crystal  symmetry  case  functional  remark  result
Ag$_3$ZnIn  No. 11  -  r2SCAN  -  mass density 9.49 g cm⁻³; decomposition energy (negative if stable) 24 meV atom⁻¹; cohesion energy 2.53 eV/atom; electronic DOS g(E$_F$) 0.24 per eV per atom
interface of Ge$_{0.375}$Si$_{0.625}$ with Ge, strained to Ge (001)  -  -  HSE06 + SOC  -  CBO (Ge relative to Ge0.375Si0.625) 0.459 eV; VBO (Ge0.375Si0.625 relative to Ge) -0.346 eV; calculated band gap E$_g$ of Ge0.375Si0.625 0.602 eV; calculated band gap E$_g$ of Ge 0.716 eV
K$_2$AuP  No. 63  Ba$_{Au}$, growth conditions giving the lowest defect formation energy  r²SCAN+rVV10 with HSE06 band edges  -  ΔH$_f$ (E$_F$ = E$_{VBM}$ + E$_g$/2) 1.79 eV
BiCdS$_2$Br  No. 12  Pb$_{Bi}$  r²SCAN with HSE06 band edges  further charges may be stable  E(+/-) - E$_{VBM}$ 0.40 eV; E$_{CBM}$ - E(+/-) 2.18 eV
PtAg$_8$Au$_2$  No. 71  -  r2SCAN  -  mean Bader effective charge Q$_B$ of Pt -0.50 e; mean Bader effective charge Q$_B$ of Ag 0.15 e; mean Bader effective charge Q$_B$ of Au -0.35 e
Fm-3m NaF(100) on P-4m2 HgCdTe2(112) [zincblende (110)], fit 2  -  -  r²SCAN+rVV10  -  work of separation 0.155 J m-2; shortest interfacial contact distance 2.38 Å; interface dipole -1.37 eV
Ra$_2$InRuO$_6$  No. 225  -  r2SCAN  -  number of 2p electrons per oxygen atom in filled states 5.1; VBM-referenced center of mass of the occupied O 2p partial DOS -2.44 eV
ScHfTi  P-6m2  -  r2SCAN  -  400–700 nm absorption cross section per volume of a sphere in water in the small-particle limit 13 μm²/μm³; 700–1350 nm absorption cross section per volume of a sphere in water in the small-particle limit 4.9 μm²/μm³
NdBiTeO$_6$  No. 19  temperature: 300, mass of: Nd, mass: 45.0  Boltzmann equation in r²SCAN, with Nd's mass set to 45  -  relative coherence contribution to the lattice thermal conductivity at room temperature (BTE, r2SCAN, one element's mass changed) 22.78 %; Γ$_{4ph}$/Γ$_{total}$ of heat-carrying phonons at room temperature (r2SCAN, BTE, mass of one element changed) 7.8 %; mean free path above which phonons carry half of the heat at room temperature (Boltzmann transport equation, r²SCAN, altered mass for one element) 34.9 nm; r2SCAN phonon thermal conductivity in the a direction at room temperature from Boltzmann transport theory with one element's mass artificially altered 1.88 W m-1 K-1; b-axis lattice thermal conductivity at room temperature (BTE, r2SCAN) with the atomic mass of one element changed 1.79 W m-1 K-1; c-axis lattice thermal conductivity at room temperature from the Boltzmann transport equation in r2SCAN with the atomic mass of one element altered 1.87 W m-1 K-1
Ba$_2$BiInTe$_5$  No. 36  -  HSE06  -  calculated band gap E$_g$ 1.38 eV
Hf$_4$PdGa$_3$  No. 25  -  r2SCAN  -  zz component of the Pd electric-field-gradient tensor in its principal axis system -6.35 ×10²¹ V/m²; palladium electric field gradient (EFG) asymmetry parameter 0.89; Pd quadrupolar coupling magnitude 101 MHz; highest ν$_{NQR}$(Pd) 27.3 MHz
Au$_4$In$_5$Sn$_3$  No. 8  Ga$_{In}$ (site 3 of 5), sublattice concentration 1/15  r2SCAN  -  energy of substitution 0.25 eV
Tl2MnHf2Se6  C2/m  -  r²SCAN+rVV10  -  energy above the ground-state hull 10 meV atom⁻¹; cohesion energy 4.57 eV/atom; mass density 7.24 g cm⁻³; formation enthalpy with spin-orbit coupling -1.113 eV/atom
CrMoS$_4$  No. 187  -  r²SCAN+rVV10  -  centroid of the phonon DOS 288 cm⁻¹; T$_D$ derived from the average phonon frequency 552 K; largest gap in the phonon spectrum 0 cm⁻¹; ZPE 53.5 meV atom⁻¹; constant-volume specific heat capacity at 298 K 0.456 J/g·K
NaPuCl6  P-31m  -  r²SCAN+rVV10 shifted to the HSE06 gap  -  calculated blueshift of the absorption onset from the bandgap 0.16 eV; energy at which direct absorption first reaches 10 per micrometre 2.41 eV; α at 589 nm (direct transitions only) 0.00 per μm; ideal solar cell efficiency for a 0.5 μm thick absorber with direct absorption only 15.4 %
scheelite-type LiBiMo$_2$O$_8$  No. 82  -  r2SCAN  -  number of 6s electrons per bismuth atom in filled states 1.8; VBM-referenced center of mass of the occupied Bi 6s partial DOS -7.96 eV; number of 6p electrons per bismuth atom in filled states 1.1; VBM-referenced center of mass of the occupied Bi 6p partial DOS -4.46 eV; number of 4d electrons per molybdenum atom in filled states 3.4; VBM-referenced center of mass of the occupied Mo 4d partial DOS -4.42 eV
Sr5In5Sn  P-6m2  -  r2SCAN  -  unscreened intraband plasma energy 2.29 eV; minimum unscreened plasma energy over polarizations 1.95 eV; first (lowest) plasmon energy 10.73 eV; negative of the ratio of the real to the imaginary part of the permittivity at 633 nm 0.12; solar absorptance at zero transmittance 42 %; luminous transmittance of a 10 nm thick film 24 %
Fe$_{21}$O$_{23}$  No. 1  -  r²SCAN+U shifted to the HSE06 gap  -  calculated blueshift of the absorption onset from the bandgap 0.04 eV; energy at which direct absorption first reaches 10 per micrometre 3.45 eV; α at 589 nm (direct transitions only) 4.1 per μm; ideal solar cell efficiency for a 0.5 μm thick absorber with direct absorption only 26.4 %
LiIr2  Fd-3m  -  PBEsol  -  density of states N(E) averaged over approximately E$_F$ ± 0.2 eV 1.645 states/eV per atom; C$_{11}$ 180.7 GPa; C$_{12}$ 190.6 GPa; C$_{44}$ 72.17 GPa
orthorhombic Nb$_2$C(201)/cubic Ar(111)  -  -  r²SCAN+rVV10  this method failed a lab check: work of separation  work of separation 0.176 J m-2
MnGaCr4S8  F-43m  -  HSE06  -  calculated band gap E$_g$ 0.00 eV
Nb$_4$ZnC$_2$S  No. 187  -  r2SCAN  -  shear modulus G 104 GPa; Young's modulus of elasticity 261 GPa; Poisson's ratio σ 0.26; mass density 7.25 g cm⁻³; bulk modulus 177 GPa; elastic anisotropy (universal index) 0.38
V$_5$Si  No. 65  -  PBEsol  -  E$_f$ -0.27 eV/atom
HfPd$_6$Ga  No. 123  -  r2SCAN  metallic, and in good metals electrons carry most of the heat  K/G 2.66; P-wave velocity V$_P$ 4.76 km s⁻¹; transverse sound velocity 2.38 km s⁻¹; average speed of sound 2.67 km s⁻¹; θ$_{Debye}$ 321 K; lower limit of lattice thermal conductivity 0.86 W m-1 K-1
CuMgMn3O8  C2/m  -  r²SCAN+U  -  zz component of the Cu electric-field-gradient tensor in its principal axis system 25.7 ×10²¹ V/m²; copper electric field gradient (EFG) asymmetry parameter 0.06; Cu quadrupolar coupling magnitude 137 MHz; highest ν$_{NQR}$(Cu) 68.4 MHz; zz component of the Mg electric-field-gradient tensor in its principal axis system -1.46 ×10²¹ V/m²; magnesium electric field gradient (EFG) asymmetry parameter 0.83
La$_2$OSeF$_2$  No. 166  -  r2SCAN  -  highest polar longitudinal optical phonon frequency 536 cm⁻¹
SnPb$_2$SiO$_8$  No. 65  -  HISS+SOC  -  calculated minimum direct band gap 2.348 eV
62.1SiO$_2$-22.1B$_2$O$_3$-15.9Al$_2$O$_3$ glass (mol%)  -  -  r²SCAN+rVV10  a learned potential made the glass; the cells have voids  harmonic heat capacity at 500 K 1.04 J/g·K; harmonic heat capacity at 600 K 1.12 J/g·K
Na$_8$TiP$_4$  No. 227  -  r2SCAN  -  incompressibility 30 GPa
FrAuSn$_2$  No. 63  -  r2SCAN  -  calculated band gap E$_g$ 0.00 eV
Ca$_3$C$_3$Se  No. 1  -  r2SCAN  -  m$_e$* at 6° from [01$\bar{1}$] 0.41 m₀; m$_e$* at 12° from [1$\bar{1}$$\bar{1}$] 0.76 m₀; m$_e$* (30° from a*) 2.0 m₀
SrCrTi(PO$_4$)$_3$  No. 161  -  r²SCAN+U  -  m$_e$* in the ab plane 9.4 m₀; m$_e$* along c 7.5 m₀